Simulation summary

Calculations on tetragonal ScPt₄Zn₃ [No. 139] with r2SCAN yield a resistivity–mean free path product along the worst axis of 20.0 ×10⁻¹⁶ Ω m².
Calculations on orthorhombic RbPdPaS₃ [No. 63] with r2SCAN+rVV10 yield a volume per atom of 24.2 A^3/atom.
With PET-OMat-S (machine-learned potential), we obtain for KLi2Sb [R3m] an arithmetic mean of the Voigt and Reuss shear moduli of 9.47 GPa, an E_VRH of 23.77 GPa, a stiffness matrix element C11 of 52.31 GPa, a stiffness matrix element C12 of 8.44 GPa, a stiffness matrix element C13 of 0.56 GPa and a stiffness matrix element C33 of 29.68 GPa.
With r2SCAN+U, we obtain for orthorhombic BaVF₅ [No. 19] a G of 23.0 GPa, a Young's modulus of 58.0 GPa, a transverse contraction ratio of 0.26, a mass density of 4.68 g/cm^3, an incompressibility K of 37.2 GPa and a universal anisotropy factor AU of 1.6.